Calculations on Co1 Nb1 Sc1 Si2 [No. 12] with r2SCAN yield a unit cell volume of 296.7 Å³, a number of formula units Z of 4 and a volume per atom of 14.83 Å³.